According to PET-OMat-S (machine-learned potential), the Pd-Fe-Co-Ag compound Pd$_{6}$FeCoAg$_{4}$ (space group I4/mmm) (remark: not the ground state) has a bulk modulus of 130 GPa.
According to r2SCAN with spin–orbit coupling, p-type conduction in Bi$_{6}$Ti$_{3}$TeO$_{18}$ (space group P1) (remark: The holes are so heavy that they may hop rather than move in bands, which the calculation assumes) has a Seebeck coefficient at 300 K (doping 1e+18 per cm³) of 754 μV/K, a Seebeck coefficient at 300 K (doping 1e+19 per cm³) of 556 μV/K, a Seebeck coefficient at 300 K (doping 1e+20 per cm³) of 357 μV/K and a Seebeck coefficient at 300 K (doping 1e+21 per cm³) of 155 μV/K.
According to r2SCAN, the Ca-Ag-Au-Al compound CaAg$_{2}$Au$_{4}$Al (space group R$\bar{3}$m) has a plasma frequency of 5.92 eV, a rms Fermi velocity of 10.3 ×10⁵ m/s, a resistivity times mean free path of 15.0 ×10⁻¹⁶ Ω m², a lowest plasma frequency of 4.54 eV, a highest plasma frequency of 6.50 eV and a resistivity times mean free path along best axis of 12.9 ×10⁻¹⁶ Ω m².
At the r2SCAN level, the (001) surface of calcium iron phosphide CaFe$_{2}$P$_{2}$ (space group I4/mmm) (outermost layer a half layer of Ca, subsurface P) shows a tensile surface stress averaged over directions of 0.3 N/m.
According to WC, MgZn$_{2}$SSe$_{2}$ (space group P3m1) has an energy of formation of -0.83 eV/atom.
At the r2SCAN with spin–orbit coupling level, the lithium platinum hydride Li$_{5}$Pt$_{2}$H$_{9}$ (space group I4/mcm) (remark: The undoped crystal's own electrons and holes change the coefficient by 10 μV/K or more up to 10¹⁹ per cm³ at 300 K, up to 10²⁰ at 600 K and up to 10²⁰ at 900 K, and the second set's often at heavier doping and lower temperature too. Those values, of which some even have their sign reversed, hang on the gap, and on giving electrons and holes the same relaxation time. r2SCAN usually makes a gap too narrow. HSE06 gives these bands a gap of 0.78 eV) shows a undoped Seebeck coefficient (300 K) of -181 μV/K, a undoped Seebeck coefficient (600 K) of -116 μV/K and a undoped Seebeck coefficient (900 K) of -106 μV/K.
At the mBEEF level, the Au-Li-Ag-Zn compound Au6LiAgZn4 (space group I4/mmm) shows a density of states within about 0.4 eV of the Fermi level of 0.245 states/eV per atom.
At the r2SCAN+rVV10 level, PdSO$_{4}$ (space group Cc) shows a hole density of states mass of 26 m_e, an effective density of valence states at 300 K of 3.3e+21 per cm³ and a distance to the next valence band of 0.00 eV.
At the r2SCAN+rVV10 level, a 2D sheet of WSSe shows a computed band gap of 1.86 eV.
According to r2SCAN, CaTiTeO$_{6}$ (0001) (space group P312) (outermost layer a half layer of Ca, subsurface 3 O) has an outer atoms move out from slab middle (Ca) of -0.54 Å.
At the r2SCAN level, CaLa2MgCo (space group P4/mmm) shows a colour CIELAB (L*) of 77, a colour CIELAB (a*) of 2, a colour CIELAB (b*) of -1 and a colour CIELAB (C*) of 2.
At the HSE06+D3(BJ) level, the hafnium tungsten oxide HfW$_{2}$O$_{8}$ (space group P$\bar{3}$m1) shows a computed band gap of 5.11 eV.
According to r2SCAN, the lithium dysprosium oxide LiDyO$_{2}$ (space group P2$_{1}$/c) has an electrons per atom (filled shells, Dy 5d) of 1.3, a band centre from the valence band top (filled shells, Dy 5d) of -2.02 eV, an electrons per atom (filled shells, O 2p) of 5.0 and a band centre from the valence band top (filled shells, O 2p) of -1.42 eV.
According to LDA, the tin germanide SnGe$_{2}$ (space group Pnnm) has a computed band gap of 0.00 eV.
According to r2SCAN+rVV10, Ni2PtTe6 (space group C2/m) (remark: metallic, and in good metals electrons carry most of the heat) has a bulk over shear modulus of 1.84, a longitudinal sound speed of 3.38 km/s, a transverse sound speed of 1.89 km/s, a mean sound speed of 2.11 km/s, a Debye temperature of 219 K and a minimum lattice thermal conductivity of 0.49 W/(m K).
At the MS2 level, NbNiSi (space group I4/mmm) (on the lattice of ZrNiSi) shows a density of states within about 0.2 eV of the Fermi level of 0.771 states/eV per atom.